DFT results

Within PET-OMat-S (machine-learned potential), Ga₂NiPd in P4/mmm is found to have a frequency of the lowest Γ-point optical mode (negative values denote imaginary frequencies) of 81.03 cm-1.

Within PBEsol, Ag₅Ni in Cmmm is found to have a frequency of the lowest Γ-point optical mode (negative values denote imaginary frequencies) of 100.9 cm-1.

Within PET-OMAD-S (machine-learned potential), H₅IrSr₂ in I4mm (+1.2% [001] uniaxial strain) is found to have a frequency of the lowest Γ-point optical mode (negative values denote imaginary frequencies) of 115.8 cm-1.

Within PET-OMAD-S (machine-learned potential), Br₆CdSn in R-3 is found to have a frequency of the lowest Γ-point optical mode (negative values denote imaginary frequencies) of 42.13 cm-1.

Within PET-OMAD-S (machine-learned potential), Ba2IrCu in R3m (-0.75% biaxial strain in the (0001) plane) is found to have a frequency of the lowest Γ-point optical mode (negative values denote imaginary frequencies) of 52.90 cm-1.

Within HSE06, AlCuMg₂S₄ in I-4 is found to have a frequency of the lowest Γ-point optical mode (negative values denote imaginary frequencies) of 93.83 cm-1.

Within HISS, ScMgAl in Imma is found to have a frequency of the lowest Γ-point optical mode (negative values denote imaginary frequencies) of 122.3 cm-1.

Within PBEsol, CsGeS₂Te in P1 is found to have a frequency of the lowest Γ-point optical mode (negative values denote imaginary frequencies) of 31.95 cm-1.

Ti2MoPd in P4/mmm was studied in EAM (force field), where its frequency of the lowest Γ-point optical mode (negative values denote imaginary frequencies) equals 136.3 cm-1.

C₂GeO₄ in C2/c was studied in LDA, where its frequency of the lowest Γ-point optical mode (negative values denote imaginary frequencies) equals 81.59 cm-1.

Within PBEsol, FeNi₂ in I4/mmm is found to have a frequency of the lowest Γ-point optical mode (negative values denote imaginary frequencies) of 185.4 cm-1.

K₂Na₂S₄Th in C2/m was studied in PBEsol, where its frequency of the lowest Γ-point optical mode (negative values denote imaginary frequencies) equals 82.18 cm-1, its mean clamped-ion dielectric constant equals 3.793 and its mean long-wavelength refractive index equals 1.948.